Simulation summary

## LiCaBe2Si2 (P-3m1, trigonal)
DFT (r2SCAN) results
formation enthalpy: -0.2 eV atom⁻¹

## TeI (C2/m, monoclinic)
r²SCAN+rVV10 results
calculated Kane energy E_P of the lowest direct interband transition: 0.00 eV